Simulation summary

formula & space group & system & functional & remark & result & experimental value \\
\hline
δ-AuSn & P63/mmc & at 4 GPa & PBEsol+D3(BJ) & - & electronic DOS in a window of about ±0.2 eV centered on the Fermi energy 0.313 states/eV per atom; mean Fermi speed 11.61 10⁵ m/s & - \\
La4Y2O6Te3 & I4/mmm & temperature: 300 & r²SCAN & - & r2SCAN-BTE phonon thermal conductivity at 300 K, maximised over all directions 5.87 W m-1 K-1; minimum over directions of the r2SCAN lattice thermal conductivity (LTC) at 300 K 1.66 W m-1 K-1; maximum-to-minimum directional phonon thermal conductivity ratio at 300 K from the r²SCAN functional 3.5; Tr(κ_L)/3 of the isotopically pure material at 300 K (BTE, r2SCAN functional) 4.51 W m-1 K-1; mean phonon Γ/ω (r2SCAN, 300 K) 2.1 %; 4-phonon to total scattering rate ratio for heat-carrying modes (phonon BTE, r2SCAN, 300 K) 11 % & - \\
intermetallic Y2Cu & Pnma & - & GGA-PBEsol & - & mean linear thermal expansion coefficient at 300 K (full QHA, PBEsol) 12.3 ppm/K; PBEsol percentage of the other modes' thermal expansion cancelled at 300 K by phonons that stiffen on expansion 0.0 % & - \\
tantalum oxide (Ta2O5) & Pbam & substitutional tungsten impurity at the tantalum site (W_Ta), 1 in 8 & GGA-PBEsol & - & cell length a 5.693 Å; b lattice parameter 11.94 Å; lattice parameter c 3.577 Å; average nearest-neighbor distance at the 5-coordinate dopant site 1.882 Å; ΔV_atom/V_atom -0.147 % & - \\
BaCa2Sb2 & P-3m1 & - & GGA-PBEsol & - & Debye temperature derived from elastic moduli 204.6 K & - \\
ordered Sn0.5Si0.5O2 & C2 & - & r²SCAN & - & theoretical E_gap 3.7 eV & - \\
intermetallic Y2Co9Ni6Cu2 & R-3m & - & r²SCAN & - & volumetric mass density 8.28 g/cm3; decomposition energy (negative if stable) 36 meV/atom; atomization energy per atom 4.67 eV/atom; DOS at E_F 0.51 per eV per atom & - \\
B2 CoAl & - & - & GGA-PBE & doubtful & mean Fermi speed 2.873 10⁵ m/s & - \\
rhombohedral GeTe & - & -1.2% biaxial strain in the (0001) plane & r²SCAN & - & cell length a 4.137 Å; lattice parameter c 11.18 Å; volumetric mass density 6.022 g/cm3; ⟨d_NN⟩ 2.799 Å; shortest center-to-vertex distance in the Te coordination polyhedron 2.799 Å; maximum distance from Te to its first-shell neighbors 3.293 Å & unstrained GeTe (rhombohedral, R3m): a = 4.17, c = 10.71 Å, density = 6.19 g/cm³ \\
spinel CuNi2S4 & - & - & r²SCAN+rVV10 & - & volumetric mass density 4.78 g/cm3; decomposition energy (negative if stable) -17 meV/atom; atomization energy per atom 4.20 eV/atom; DOS at E_F 0.41 per eV per atom & density = 4.76 g/cm³ (fletcherite) \\
BaSr2S4 & Immm & - & r²SCAN & - & E_f -2.0 eV/atom & - \\
Na4Al3Ge3O12I & P-43n & - & HSE & - & theoretical direct band gap 4.85 eV; theoretical E_gap with SO coupling 4.56 eV & - \\